Calculated properties

RbBa2Ni2F11 [I4/mmm, No. 139] by r²SCAN+U -> zz component of the Rb electric-field-gradient tensor in its principal axis system -1.66 ×10²¹ V/m², rubidium electric field gradient (EFG) asymmetry parameter 0.00, Rb NQCC (absolute value) 5.36 MHz, maximum rubidium nuclear quadrupole resonance (NQR) frequency 2.68 MHz, zz component of the Ba electric-field-gradient tensor in its principal axis system -3.00 ×10²¹ V/m², barium electric field gradient (EFG) asymmetry parameter 0.00
Bi2Cu5B4O14 [P-1] by r²SCAN+U -> zz component of the Bi electric-field-gradient tensor in its principal axis system -67.8 ×10²¹ V/m², bismuth electric field gradient (EFG) asymmetry parameter 0.20, Bi NQCC (absolute value) 692 MHz, maximum bismuth nuclear quadrupole resonance (NQR) frequency 115 MHz
LaIrPO [P4/nmm, No. 129] by r2SCAN -> zz component of the La electric-field-gradient tensor in its principal axis system 2.25 ×10²¹ V/m², lanthanum electric field gradient (EFG) asymmetry parameter 0.00, La NQCC (absolute value) 11.2 MHz, maximum lanthanum nuclear quadrupole resonance (NQR) frequency 2.40 MHz, zz component of the P electric-field-gradient tensor in its principal axis system -3.95 ×10²¹ V/m², phosphorus electric field gradient (EFG) asymmetry parameter 0.00
RbNaPdSb2 [Cmcm] by r²SCAN+rVV10 -> zz component of the Rb electric-field-gradient tensor in its principal axis system 4.02 ×10²¹ V/m², rubidium electric field gradient (EFG) asymmetry parameter 0.70, Rb NQCC (absolute value) 13.0 MHz, maximum rubidium nuclear quadrupole resonance (NQR) frequency 7.00 MHz, zz component of the Na electric-field-gradient tensor in its principal axis system 0.58 ×10²¹ V/m², sodium electric field gradient (EFG) asymmetry parameter 0.38